DFT results

[r2SCAN+rVV10] LiBaTmTe3 (space group Cmcm): average electron effective mass = 0.42 m_e
[r²SCAN] Rh2Pt (space group Immm): interband ε2 at 0.5 eV = 106, interband ε2 at 0.75 eV = 70, interband ε2 at 1 eV = 58, interband ε2 at 1.25 eV = 48, interband ε2 at 1.5 eV = 41, interband ε2 at 2 eV = 27